DFT results

r2SCAN+rVV10 run on ScSb (scandium antimonide) [P63/mmc, hexagonal] finished: unit cell volume (8 atoms) = 203.3 Å³
HSE06 run on CaY3Pt4Cd2 [C2, monoclinic] finished: unit cell volume (20 atoms) = 438.7 Å³, volume per atom = 21.94 Å³